First-principles data

When tetragonal Ruddlesden-Popper Sr3Hf2O7 is calculated with r²SCAN+SOC, the spin-splitting energy ΔE (VB) is 0.00 meV, the valence-band spin-splitting strength αv is 0.00 eV Å, the energy separation of the spin-split conduction bands is 0.00 meV and the spin-splitting parameter α of the conduction band is 0.00 eV Å.
When Sc3Hf2N4 (C2/m) is calculated with r2SCAN, the ΔHf is -1.87 eV/atom.
We ran r2SCAN on the (331) surface of KBi2 (Fd-3m) and found that its surface energy γ is 0.23 J/m2.
We ran r2SCAN on Ca4Hf4O11 (Pm) and found that its Ca a-axis RMS displacement at 298 K is 0.088 Å, its rms vibrational amplitude of Ca in the b direction at 298 K is 0.095 Å, its rms thermal displacement of Ca atoms parallel to c at 298 K is 0.085 Å, its Hf a-axis RMS displacement at 298 K is 0.057 Å, its rms vibrational amplitude of Hf in the b direction at 298 K is 0.062 Å and its rms thermal displacement of Hf atoms parallel to c at 298 K is 0.056 Å.